DFT results

According to r²SCAN+rVV10 shifted to the HSE06 gap, CsK3Cu2P2 [Pm] has a long-wavelength refractive index of 2.46, a high-frequency relative permittivity of 6.05, a refractive index at 589 nm of 2.99, a birefringence in the long-wavelength limit of 0.370, a birefringence at a wavelength of 589 nm of 1.072 and an absorption threshold for vertical transitions at α = 1 μm⁻¹ of 1.98 eV.

At the r²SCAN+rVV10 shifted to the HSE06 gap level, PbFCl-type strontium fluoroiodide shows a long-wavelength refractive index of 1.87, a high-frequency relative permittivity of 3.49, a refractive index at 589 nm of 1.91, a birefringence in the long-wavelength limit of 0.057, a birefringence at a wavelength of 589 nm of 0.062 and a V-number of 31.

At the r²SCAN+rVV10 shifted to the HSE06 gap level, Na2CaHgSb2 [No. 26] shows a long-wavelength refractive index of 3.61, a high-frequency relative permittivity of 13.0, a refractive index at 589 nm of 4.33, a birefringence in the long-wavelength limit of 0.304, a birefringence at a wavelength of 589 nm of 0.607 and an absorption threshold for vertical transitions at α = 1 μm⁻¹ of 0.61 eV.

At the r²SCAN+rVV10 shifted to the HSE06 gap level, C10H11BrN3O3Re [No. 2] shows a long-wavelength refractive index of 1.86, a high-frequency relative permittivity of 3.45, a refractive index at 589 nm of 1.91, a birefringence in the long-wavelength limit of 0.126, a birefringence at a wavelength of 589 nm of 0.144 and a V-number of 21.

According to r²SCAN shifted to the HSE06 gap, LaHoS3 [No. 11] has a long-wavelength refractive index of 2.56, a high-frequency relative permittivity of 6.55, a refractive index at 589 nm of 2.76, a birefringence in the long-wavelength limit of 0.016, a birefringence at a wavelength of 589 nm of 0.026 and an absorption threshold for vertical transitions at α = 1 μm⁻¹ of 2.42 eV.

According to r²SCAN shifted to the HSE06 gap, Rb2ThTeO6 [Fm-3m] has a long-wavelength refractive index of 1.88, a high-frequency relative permittivity of 3.53, a refractive index at 589 nm of 1.91, a V-number of 45, an absorption threshold for vertical transitions at α = 1 μm⁻¹ of 5.46 eV and a computed absorption threshold measured from the band-gap energy of 0.64 eV.

At the r²SCAN shifted to the HSE06 gap level, AgCrSnS4 [No. 74] shows a long-wavelength refractive index of 2.89, a high-frequency relative permittivity of 8.38, a refractive index at 589 nm of 3.32, a birefringence in the long-wavelength limit of 0.055, a birefringence at a wavelength of 589 nm of 0.157 and an absorption threshold for vertical transitions at α = 1 μm⁻¹ of 1.45 eV.

At the r²SCAN+rVV10 shifted to the HSE06 gap level, Cd(NH3)2Br2 [No. 12] shows a long-wavelength refractive index of 1.77, a high-frequency relative permittivity of 3.12, a refractive index at 589 nm of 1.80, a birefringence in the long-wavelength limit of 0.077, a birefringence at a wavelength of 589 nm of 0.083 and a V-number of 35.

According to r²SCAN+rVV10 shifted to the HSE06 gap, C16H20FNO2 [No. 1] has a long-wavelength refractive index of 1.67, a high-frequency relative permittivity of 2.79, a refractive index at 589 nm of 1.69, a birefringence in the long-wavelength limit of 0.160, a birefringence at a wavelength of 589 nm of 0.176 and a V-number of 38.

At the r²SCAN+U+rVV10 shifted to the HSE06 gap level, CsBiVCl6 [P312] shows a long-wavelength refractive index of 1.79, a high-frequency relative permittivity of 3.21, a refractive index at 589 nm of 1.84, a birefringence in the long-wavelength limit of 0.040, a birefringence at a wavelength of 589 nm of 0.050 and a V-number of 22.

According to r²SCAN+rVV10 shifted to the HSE06 gap, KCaAsS4 [P21/m] has a long-wavelength refractive index of 2.12, a high-frequency relative permittivity of 4.50, a refractive index at 589 nm of 2.21, a birefringence in the long-wavelength limit of 0.070, a birefringence at a wavelength of 589 nm of 0.088 and a V-number of 17.

At the r²SCAN+U shifted to the HSE06 gap level, Sr3V5O12 [I41/acd] shows a long-wavelength refractive index of 2.37, a high-frequency relative permittivity of 5.61, a refractive index at 589 nm of 3.89, an absorption threshold for vertical transitions at α = 1 μm⁻¹ of 2.05 eV, a computed absorption threshold measured from the band-gap energy of 0.01 eV and an absorption threshold for vertical transitions at α = 10 μm⁻¹ of 2.10 eV.

At the r²SCAN+rVV10 shifted to the HSE06 gap level, C11H16Cl2HgN4 [No. 2] shows a long-wavelength refractive index of 1.74, a high-frequency relative permittivity of 3.01, a refractive index at 589 nm of 1.77, a birefringence in the long-wavelength limit of 0.135, a birefringence at a wavelength of 589 nm of 0.146 and a V-number of 33.

At the r²SCAN+U+rVV10 shifted to the HSE06 gap level, LiTlFeBr4 [No. 82] shows a long-wavelength refractive index of 1.90, a high-frequency relative permittivity of 3.61, a refractive index at 589 nm of 1.95, a birefringence in the long-wavelength limit of 0.061, a birefringence at a wavelength of 589 nm of 0.067 and a V-number of 22.

According to r²SCAN+rVV10 shifted to the HSE06 gap, BiAuF8 [No. 11] has a long-wavelength refractive index of 1.96, a high-frequency relative permittivity of 3.85, a refractive index at 589 nm of 2.11, a birefringence in the long-wavelength limit of 0.157, a birefringence at a wavelength of 589 nm of 0.305 and an absorption threshold for vertical transitions at α = 1 μm⁻¹ of 2.70 eV.

According to r²SCAN shifted to the HSE06 gap, barium tungstate [No. 11] has a long-wavelength refractive index of 2.08, a high-frequency relative permittivity of 4.31, a refractive index at 589 nm of 2.13, a birefringence in the long-wavelength limit of 0.152, a birefringence at a wavelength of 589 nm of 0.174 and a V-number of 26. Experiment gives BaWO4 (tetragonal, I41/a) a refractive index of 1.84 (at 1064 nm).

According to r²SCAN shifted to the HSE06 gap, Ca3Pa2MgP6 [No. 12] has a long-wavelength refractive index of 3.33, a high-frequency relative permittivity of 11.1, a refractive index at 589 nm of 4.37, a birefringence in the long-wavelength limit of 0.258, a birefringence at a wavelength of 589 nm of 0.702 and an absorption threshold for vertical transitions at α = 1 μm⁻¹ of 1.66 eV.

At the r²SCAN+rVV10 shifted to the HSE06 gap level, (NH4)2PtBr6 [Fm-3m] shows a long-wavelength refractive index of 2.15, a high-frequency relative permittivity of 4.62, a refractive index at 589 nm of 2.36, an absorption threshold for vertical transitions at α = 1 μm⁻¹ of 2.62 eV, a computed absorption threshold measured from the band-gap energy of 0.67 eV and an absorption threshold for vertical transitions at α = 10 μm⁻¹ of 2.80 eV.

At the r²SCAN shifted to the HSE06 gap level, Cs3LaAc2O6 [No. 12] shows a long-wavelength refractive index of 1.89, a high-frequency relative permittivity of 3.58, a refractive index at 589 nm of 1.93, a birefringence in the long-wavelength limit of 0.050, a birefringence at a wavelength of 589 nm of 0.055 and a V-number of 35.

According to r²SCAN+rVV10 shifted to the HSE06 gap, C12H18N4O [P-1] has a long-wavelength refractive index of 1.68, a high-frequency relative permittivity of 2.83, a refractive index at 589 nm of 1.71, a birefringence in the long-wavelength limit of 0.151, a birefringence at a wavelength of 589 nm of 0.165 and a V-number of 40.

At the r²SCAN shifted to the HSE06 gap level, RbVO2(IO3)2 [No. 2] shows a long-wavelength refractive index of 1.95, a high-frequency relative permittivity of 3.81, a refractive index at 589 nm of 2.01, a birefringence in the long-wavelength limit of 0.117, a birefringence at a wavelength of 589 nm of 0.125 and a V-number of 25.

At the r²SCAN shifted to the HSE06 gap level, Tl3Sc2CrS6 [No. 12] shows a long-wavelength refractive index of 2.94, a high-frequency relative permittivity of 8.65, a refractive index at 589 nm of 3.45, a birefringence in the long-wavelength limit of 0.105, a birefringence at a wavelength of 589 nm of 0.173 and an absorption threshold for vertical transitions at α = 1 μm⁻¹ of 1.91 eV.

According to r²SCAN shifted to the HSE06 gap + SOC, Sr2PaScAs4 [No. 10] has a long-wavelength refractive index of 3.56, a high-frequency relative permittivity of 12.7, a refractive index at 589 nm of 3.62, a birefringence in the long-wavelength limit of 0.356, a birefringence at a wavelength of 589 nm of 0.559 and an absorption threshold for vertical transitions at α = 1 μm⁻¹ of 0.87 eV.

At the r²SCAN+U shifted to the HSE06 gap level, KLi6WO6 [No. 166] shows a long-wavelength refractive index of 1.89, a high-frequency relative permittivity of 3.57, a refractive index at 589 nm of 1.92, a birefringence in the long-wavelength limit of 0.027, a birefringence at a wavelength of 589 nm of 0.029 and an absorption threshold for vertical transitions at α = 1 μm⁻¹ of 4.32 eV.